{"formula": "Ba2Mn2F11", "sg": "P32, No. 145", "xc": "r2SCAN+U", "conduction-band effective mass [m_e]": 7.30}
{"formula": "Li4SrBi2", "sg": "R-3m, No. 166", "xc": "PBEsol", "conduction-band effective mass [m_e]": 0.32}